[r2SCAN, at 300 K with vibrations] Th2CN (space group R-3m): mean atomic volume at T = 300 K (r²SCAN, lattice vibrations included) = 18.53 Å³/atom